We ran PBEsol on Sn2GaNbO6 in P4/mmm and found that its volume of the unit cell is 126.2 Å³ and its number of atoms in the cell is 10.

When NiPdAuZn in Pmmm is calculated with SevenNet-l3i5 (machine-learned potential), the unit cell volume is 58.61 Å³ and the number of formula units Z is 1.

We ran r2SCAN on A15 Nb3In and found that its volume of the conventional unit cell is 149.7 Å³ and its number of atoms in the cell is 8.

When InGa3PSbAs2 in Pmm2 is calculated with r2SCAN, the cell volume is 199.2 Å³, the number of formula units Z is 1 and the volume per atom is 24.91 Å³.

When V3NF5 in Pmn21 is calculated with r2SCAN, the unit cell volume (18 atoms) is 210.4 Å³.

We ran r2SCAN on TiOF in I41md and found that its cell volume V is 150.6 Å³ and its number of atoms in the cell is 12.

When BiCrO3 in Pnma is calculated with r2SCAN+U, the volume of the unit cell (Z = 4) is 233.2 Å³.

We ran r2SCAN+rVV10 on Li2SrCaH6 in R32 and found that its unit-cell volume (hexagonal axes) is 307.5 Å³ and its number of formula units Z is 3.